First-principles data

| Compound | Space group | System | Theory | Result | measured |
|---|---|---|---|---|---|
| α-NaVO3 | C2/c, no. 15 | - | r2SCAN shifted to the HSE06 gap | refractive index at long wavelengths 1.88; electronic permittivity 3.55; refractive index at 589 nm 1.93; birefringence at long wavelengths 0.129; birefringence at 589 nm 0.129; Abbe number 24 | NaVO3 (β, metamunirite, Pnma): refractive index 1.78 (at 589 nm, least principal value) |
| Zn2Cr3O8 | P63mc, no. 186 | - | r2SCAN+U | mean spins with what they induce (Cr) 2 μB | - |
| orthorhombic SmF3 | - | electrons as charge carriers | HSE06 hybrid DFT | Seebeck coefficient at 300 K (doping 1e+18 per cm³) -645 μV/K; Seebeck coefficient at 300 K (doping 1e+19 per cm³) -449 μV/K; Seebeck coefficient at 300 K (doping 1e+20 per cm³) -271 μV/K; Seebeck coefficient at 300 K (doping 1e+21 per cm³) -114 μV/K | - |
| Ta4Nb4Mo3 | C2/m, no. 12 | - | r2SCAN meta-GGA | mean Bader basin volume (Ta) 17.5 Å³; mean Bader basin volume (Nb) 16.1 Å³; mean Bader basin volume (Mo) 18.5 Å³ | - |